[r²SCAN+U] Ag1 O11 P3 V2 [C2/c, #15]: second-order elastic constant C11 = 144 GPa, second-order elastic constant C12 = 72.1 GPa, second-order elastic constant C13 = 73.0 GPa, second-order elastic constant C22 = 191 GPa, second-order elastic constant C23 = 90.9 GPa, second-order elastic constant C33 = 180 GPa
[r²SCAN] As3 Rh6 Sc1 Si1 [P-6m2, #187]: second-order elastic constant C11 = 322 GPa, second-order elastic constant C12 = 150 GPa, second-order elastic constant C13 = 162 GPa, second-order elastic constant C33 = 279 GPa, second-order elastic constant C44 = 58.8 GPa
[r²SCAN] Co1 Ge1 S1 [P2_1, #4]: second-order elastic constant C44 = 98.5 GPa, second-order elastic constant C55 = 89.4 GPa, second-order elastic constant C66 = 117 GPa, second-order elastic constant C15 = 12.2 GPa, second-order elastic constant C25 = -13.7 GPa, second-order elastic constant C35 = -31.0 GPa
[r²SCAN] Ba2 Ga1 Zn3 [Cm, #8]: second-order elastic constant C11 = 48.8 GPa, second-order elastic constant C12 = 13.6 GPa, second-order elastic constant C13 = 23.7 GPa, second-order elastic constant C22 = 91.8 GPa